- CsYSe4 in P4/nbm: HSE06 theoretical Eg^dir 1.95 eV
- strontium metatantalate in P-31m: HSE06 theoretical Eg^dir 6.06 eV [expt.: SrTa2O6 (orthorhombic, Pnma): band gap 4.4 eV]